Task: estimate the HSE06 hybrid DFT result for trigonal IrFeZnO₆ (P-31c).
Answer: magnitude of the largest Fe magnetic moment within atomic spheres 3.40 Bohr magnetons, magnitude of the largest Ir magnetic moment within atomic spheres 1.09 Bohr magnetons and magnitude of the largest O magnetic moment within atomic spheres 0.33 Bohr magnetons

Task: estimate the r2SCAN meta-GGA result for hexagonal CuTmGe (P6₃/mmc).
Answer: ε_2 at 3 eV excluding the intraband (Drude) term 8.0 and ε_2 at 5 eV excluding the intraband (Drude) term 11

Q: What does r2SCAN+U give for Ba16Co15GaO48 (P-1)?
A: The ρ is 6.07 g/cm3 and the decomposition energy (negative if stable) is 13 meV atom⁻¹.

Q: What does r2SCAN meta-GGA give for rhombohedral Al₉Ni₃Gd (R32)?
A: The C11 is 230 GPa, the C12 is 65.1 GPa, the C13 is 46.5 GPa, the C33 is 239 GPa, the C44 is 83.2 GPa and the C14 is 0.2 GPa.

Task: estimate the r2SCAN meta-GGA result for Mg2In3GaO8 (R-3m).
Answer: hole effective mass (harmonic mean over directions) 1.366 m₀

Task: estimate the r2SCAN meta-GGA result for tetragonal Cu₂SiP₂ (I-42d).
Answer: bulk-to-shear modulus ratio 2.22, longitudinal sound velocity 6.23 km s⁻¹, transverse sound velocity 3.31 km s⁻¹, Debye-averaged speed of sound 3.69 km s⁻¹, θ_D 440 K and lower limit of lattice thermal conductivity 1.1 W/mK

Q: What does r2SCAN meta-GGA give for orthorhombic Ca₆PS₄ (Cmcm)?
A: The C44 is 27.1 GPa, the C55 is 34.5 GPa and the C66 is 46.3 GPa.

Task: estimate the r2SCAN meta-GGA result for Ni5InSb (P4/mmm).
Answer: Ni 3d PDOS per atom integrated over occupied states 8.9, centroid of the occupied Ni 3d PDOS (E_F = 0) -1.67 eV, In 5s PDOS per atom integrated over occupied states 1.3, centroid of the occupied In 5s PDOS (E_F = 0) -6.85 eV, In 5p PDOS per atom integrated over occupied states 2.5 and centroid of the occupied In 5p PDOS (E_F = 0) -3.89 eV

Task: estimate the r2SCAN+D4 result for Y2CBr2 (P-3m1).
Answer: calculated band gap E_g 1.1 eV

When bulk Mg2Ge (Fm-3m) is measured, the smallest direct gap is 1.64 eV.
Task: estimate the HSE06 hybrid DFT result for the (110) surface of antifluorite Mg2Ge (Fm-3m) (6.7 Å film).
Answer: calculated smallest direct gap 0.193 eV

Task: estimate the r2SCAN+rVV10 result for TiC(100) (Fm-3m)/Ga₂AsP(100) (P-4m2) [zincblende (110)], fit 3.
Answer: shortest interfacial contact distance 1.82 Å and potential step due to the interface dipole 0.0972 eV

Task: estimate the r2SCAN meta-GGA result for Y3Cu3Sb4 (I-43d).
Answer: average on-site harmonic force constant for yttrium 90 N/m, average on-site harmonic force constant for copper 96 N/m and average on-site harmonic force constant for antimony 121 N/m

Q: What does r2SCAN meta-GGA give for triclinic SnTiF₆ (P1)?
A: The shear modulus G is 12 GPa and the Young's modulus of elasticity is 28 GPa.

Q: What does r2SCAN+rVV10 give for YInSeS (P-6m2)?
A: The heat capacity per unit mass at constant volume and 298 K is 0.304 kJ/(kg K).

Task: estimate the r2SCAN meta-GGA result for cubic ZrSr₆O₈ (Fm-3m).
Answer: a-axis lattice thermal conductivity at 300 K (r2SCAN, phonon BTE) 4.79 W/mK, κ_L along b at 300 K (r2SCAN, phonon BTE) 4.79 W/mK, phonon thermal conductivity along the c axis at 300 K from r2SCAN Boltzmann transport calculations 4.79 W/mK, thermal-conductivity-weighted median phonon mean free path at 300 K from r2SCAN BTE calculations 48.2 nm, average LTC at 300 K excluding isotope scattering, from r2SCAN Boltzmann transport calculations 4.80 W/mK and τ_4ph⁻¹/τ_tot⁻¹ for heat-carrying modes (r2SCAN-BTE, T = 300 K) 6.0 %

Task: estimate the r2SCAN meta-GGA result for monoclinic RuY₂O₆ (P2₁/c).
Answer: maximum sphere-projected spin moment 1.01 Bohr magnetons and energy difference E_non-AM − E_AM between the most stable non-altermagnetic and altermagnetic orders -7.4 meV per magnetic atom

Task: estimate the r2SCAN+rVV10 result for tetragonal CdRbBrCl₂ (P4/mmm).
Answer: principal component of the electric field gradient at the bromine site 23.9 ×10²¹ V/m², (V_xx − V_yy)/V_zz at the Br site 0.00, magnitude of the Br quadrupole coupling constant 179 MHz, frequency of the uppermost Br NQR line 89.3 MHz, principal component of the electric field gradient at the chlorine site 12.5 ×10²¹ V/m² and (V_xx − V_yy)/V_zz at the Cl site 0.04

Q: What does PET-MAD, by classical dynamics at 300 K give for BaZnBiAs (I4/mmm) (temperature: 1200)?
A: The linear CTE at 300 K (MD, universal potential) is 21.2 ppm/°C.

Task: estimate the DFT (PBEsol) result for Cr3Ge (Fm-3m) (-1% biaxial strain in the (111) plane).
Answer: net magnetization 0.4 μB/atom

Task: estimate the r2SCAN+rVV10 result for Ba2ZnSe3 (Pnma).
Answer: cell volume per atom 29 Å³ per atom

Task: estimate the EAM (force field) result for tetragonal MoW₂Ta₂ (I4mm) (+2% strain applied along the [100] axis).
Answer: lowest ω_opt(Γ) (< 0 if imaginary) 91.44 cm-1

Task: estimate the r2SCAN+rVV10 result for rhombohedral TlBS₂ (R-3c).
Answer: average Bader charge of Tl 0.64 e, average Bader charge of B 1.77 e and average Bader charge of S -1.21 e

Q: What does r2SCAN meta-GGA give for CaSF (Cmce) (at 300 K)?
A: The 50% thermal conductivity accumulation frequency at 100 nm grain size is 102 cm-1 and the 90% thermal conductivity accumulation frequency at 100 nm grain size is 211 cm-1.

Task: estimate the r2SCAN meta-GGA result for pseudowollastonite-type SrGeO₃.
Answer: m* of holes at 9° from the normal to (001) 2.6 m₀, hole effective mass along the b axis 6.5 m₀ and effective mass of holes at 9° to the a-axis 6.8 m₀